{"compound": "Sn3Se4Te2", "space_group": "P-3m1", "method": "r2SCAN+rVV10", "density [g/cm^3]": 6.045, "mean nearest-neighbour (NN) spacing [Å]": 2.779, "cell length a [Å]": 3.917, "cell length c [Å]": 19.16, "average distance from the Sn site to its 6 nearest neighbors [Å]": 2.797}
{"compound": "Sc2InAlC", "space_group": "P4/mmm", "method": "r2SCAN", "400–700 nm absorption cross section per volume of a sphere in water in the small-particle limit [μm²/μm³]": 14, "700–1350 nm absorption cross section per volume of a sphere in water in the small-particle limit [μm²/μm³]": 5.0}
{"compound": "(H3O)2MgZr2(SO4)6·2H2O", "space_group": "P1", "method": "r2SCAN+rVV10", "average volume per atom [Å3/atom]": 11.3}
{"compound": "CaAg2Se2", "space_group": "P-3m1", "method": "PBEsol", "remark": "without LO-TO splitting", "highest optical phonon frequency at Γ [cm^-1]": 189}
{"compound": "Mo4Re", "space_group": "I4/m", "method": "rSCAN", "density of states within about 0.2 eV of the Fermi energy [states/eV per atom]": 0.774}
{"compound": "KMnCl3", "space_group": "P4/mbm", "method": "BLYP", "remark": "not the ground state", "theoretical bandgap energy [eV]": 1.33}
{"compound": "CuReO4 (110)", "space_group": "Cmcm", "method": "r2SCAN+U+rVV10", "surface energy [J/m²]": 0.44}
{"compound": "CsNaNpCl6", "space_group": "P-31c", "method": "r2SCAN+U", "absolute value of the nuclear quadrupole coupling constant of sodium [MHz]": 0.319, "max. NQR freq. (Na) [MHz]": 0.160, "V_zz(Cl) [×10²¹ V/m²]": 4.97, "η of the EFG at Cl": 0.37, "absolute value of the nuclear quadrupole coupling constant of chlorine [MHz]": 9.81, "max. NQR freq. (Cl) [MHz]": 5.02}
{"compound": "La2CuIrAs2O2", "space_group": "P-4m2", "system": "-1.5% biaxial strain in the (001) plane", "method": "HSE06", "density of states within about 0.2 eV of the Fermi energy [states/eV per atom]": 0.296}
{"compound": "Hf2V3Pt", "space_group": "R-3m", "system": "-1.5% uniaxial strain along [0001]", "method": "PET-OMAD-S (machine-learned potential)", "wavenumber of the lowest-lying optical phonon at the Brillouin zone centre (negative if imaginary) [cm^-1]": 109.2}
{"compound": "Sc3In3TiSe8", "space_group": "R-3m", "method": "PBEsol", "average volume per atom [Å3/atom]": 24.6}
{"compound": "Y4GeO8", "space_group": "Pnma", "system": "vacancy on the yttrium sublattice (V_Y), site 4c at 0.22 0.25 0.03", "method": "r2SCAN with HSE06 band edges", "zero-phonon line for electron capture in charge state -2 [eV]": 3.18, "reorganisation energy λ for electron capture by a centre of charge -2 [eV]": 1.20, "mean phonon energy ħω for electron capture at q = -2 [meV]": 54, "lower bound to the Huang-Rhys S factor for electron capture at a centre in charge state -2": 22.3, "classical energy barrier to non-radiative electron capture by the defect in charge state -2 [eV]": 0.82, "vertical emission energy for radiative electron capture by the -2 state [eV]": 1.98}
{"compound": "MgIn2SnAs4", "space_group": "I-42m", "system": "p-type transport", "method": "r2SCAN + spin-orbit coupling", "remark": "The undoped crystal's own electrons and holes change the coefficient by 10 μV/K or more up to 10¹⁸ per cm³ at 600 K and up to 10¹⁹ at 900 K, and the second set's often at heavier doping and lower temperature too. Those values hang on the gap, and on giving electrons and holes the same relaxation time. r2SCAN usually makes a gap too narrow. HSE06 gives these bands a gap of 0.85 eV", "(PF/τ)_max (300 K, abs(S) ≥ 100 μV/K) [×10¹⁰ W/(m K² s)]": 6.9, "(PF/τ)_max (600 K, abs(S) ≥ 100 μV/K) [×10¹⁰ W/(m K² s)]": 30}
{"compound": "CuCl(110)/TiO2(110) (P42/mnm) interface", "method": "r2SCAN+rVV10 with HSE06 band edges", "band offset VBM(film) − VBM(substrate) [eV]": 1.86, "band offset CBM(film) − CBM(substrate) [eV]": 0.849}
{"compound": "CuMnZrS4", "space_group": "Imma", "system": "at 300 K", "method": "r2SCAN", "median free path of the heat carriers [nm]": 48, "median phonon group velocity (heat-carrying modes) [km/s]": 2.8, "median lifetime of heat-carrying phonons [ps]": 17}
{"compound": "LaNi6Cu6", "space_group": "Immm", "method": "r2SCAN", "400–700 nm absorption cross section per volume of a sphere in water in the small-particle limit [μm²/μm³]": 16, "700–1350 nm absorption cross section per volume of a sphere in water in the small-particle limit [μm²/μm³]": 5.1}
{"compound": "IrZr/a-HfO2 gate stack", "method": "r2SCAN with HSE06 band edges", "remark": "a learned potential made the glass; doubtful", "p-type SBH [eV]": 4.056}
{"compound": "BeS", "space_group": "R3m", "method": "r2SCAN", "r²SCAN bandgap excluding SOC [eV]": 3.60, "experiment": "BeS (F-43m): band gap 5.5 eV"}
{"compound": "Sc2O", "space_group": "P63mc", "method": "MACE-MPA-0 (machine-learned potential)", "wavenumber of the lowest-lying optical phonon at the Brillouin zone centre (negative if imaginary) [cm^-1]": 68.10}
{"compound": "Y2PtB10", "space_group": "Pbam", "method": "r2SCAN", "d_NN(B–B) [Å]": 1.64, "shortest Pt–B distance [Å]": 2.21, "shortest Y–B distance [Å]": 2.79}
{"compound": "Co2TeO6", "space_group": "P42/mnm", "method": "r2SCAN + spin-orbit coupling", "r2SCAN E_g w/ SOC [eV]": 0.76}
{"compound": "CaAl28O42", "space_group": "R-3", "system": "no spin", "method": "r2SCAN", "density [g/cm^3]": 3.90, "cohesive energy [eV/atom]": 6.23}
{"compound": "MoIr8 (100)", "space_group": "I4/mmm", "system": "4.1 Å film", "method": "SG4", "E_vac − E_F [eV]": 4.82}
{"compound": "In0.75Ga0.25As0.9375P0.0625/InAs0.5625P0.4375 on InP0.875Sb0.125(001)", "method": "HSE06 + spin-orbit coupling", "band offset CBM(second layer) − CBM(first layer) [eV]": 0.136, "band offset VBM(first layer) − VBM(second layer) [eV]": 0.128, "theoretical energy gap of the first layer [eV]": 0.485, "theoretical energy gap of the second layer [eV]": 0.750}
{"compound": "NaAgIn2S4", "space_group": "I-4", "method": "vdW-DF3-opt2", "theoretical minimum direct band gap [eV]": 0.954}
{"compound": "Y2Ni3CuAs4", "space_group": "P-4m2", "method": "r2SCAN", "ε_1 at 633 nm": 3.0, "imaginary dielectric function ε_2(633 nm)": 18}
{"compound": "fcc Co(111) grown on PbF2(111)", "method": "r2SCAN+rVV10", "remark": "this method failed a lab check: work of separation", "work of separation [J/m²]": 0.844}
{"compound": "C10H17NO5S", "space_group": "P-1", "method": "r2SCAN+rVV10", "energy above the hull (EAH) [meV per atom]": 204, "cohesive energy [eV/atom]": 4.44, "density [g/cm^3]": 1.52}
{"compound": "CdIn4Sb4S", "space_group": "R3m", "method": "r2SCAN+rVV10", "solar-weighted absorptance of an optically thick sample [%]": 63, "fraction of daylight transmitted by a 10-nm-thick film [%]": 33, "spectral extent of optical hyperbolicity [eV]": 0.00, "average interband dielectric loss factor ε″ over the 800–2500 nm band": 2.3}
{"compound": "MgLa3Bi5", "space_group": "P63/mcm", "system": "Cd substituting for Bi (8-fold site), 1 in 20", "method": "r2SCAN+rVV10", "density of states within about 0.4 eV of the Fermi energy [states/eV per atom]": 0.514}
{"compound": "BiInSe3", "space_group": "R3m", "method": "HSE06 + spin-orbit coupling", "intrinsic σ/τ along the a axis at 300 K [×10¹⁸ per Ω m s]": 5e-06, "intrinsic σ/τ along the a axis at 600 K [×10¹⁸ per Ω m s]": 0.0062, "intrinsic σ/τ along the a axis at 900 K [×10¹⁸ per Ω m s]": 0.092, "intrinsic electrical conductivity in the c direction divided by the relaxation time at 300 K [×10¹⁸ per Ω m s]": 5.7e-06, "intrinsic electrical conductivity in the c direction divided by the relaxation time at 600 K [×10¹⁸ per Ω m s]": 0.0056, "intrinsic electrical conductivity in the c direction divided by the relaxation time at 900 K [×10¹⁸ per Ω m s]": 0.067}
{"compound": "MgAlVO4", "space_group": "Cmcm", "method": "r2SCAN", "K_0 [GPa]": 181}